First-principles data

Nd2PtGe2 in I41/amd was studied in r2SCAN meta-GGA, where its unit cell volume equals 946.8 Å³ and its number of formula units Z equals 8.

monoclinic Ag1 Au1 Cu1 Sn1 in P2₁/m was studied in PET-OMAD-S (machine-learned potential), where its unit cell volume equals 136.2 Å³ and its number of formula units Z equals 2.

Sn5PbSi4Ge2 in P1 was studied in MACE-MPA-0 (machine-learned potential), where its unit cell volume (Z = 1) equals 337.6 Å³ and its volume per atom equals 28.13 Å³.

cubic chromium diselenide in Pa3̄ was studied in r2SCAN+rVV10, where its unit cell volume (Z = 4) equals 226.1 Å³.

Within DFT (PBE), monoclinic Al1 N4 Sc2 Y1 in Cm is found to have a unit cell volume of 188.0 Å³ and a number of atoms in the cell of 16.

Sc3AlN4 in Pm-3m was studied in RPBE, where its unit cell volume equals 89.17 Å³ and its number of atoms in the cell equals 8.

Within SCAN, RuRh in R-3m is found to have a unit cell volume (hexagonal axes, 6 atoms) of 81.36 Å³.

Within r2SCAN+rVV10, hexagonal Nb1 Rb1 Te2 in P6₃/mmc is found to have a unit cell volume (Z = 2) of 233.0 Å³ and a volume per atom of 29.12 Å³.